DFT results

With r2SCAN, we obtain for Ru5AlGe4 (space group P4/mmm) a bulk modulus B of 233 GPa.

With r2SCAN, we obtain for TiFe$_{6}$Ge$_{6}$ (space group P6/mmm, #191) a color coordinate L* of 78, an a* value of 0.00, a colour coordinate b* of 5 and a CIE 1976 a,b chroma of 5.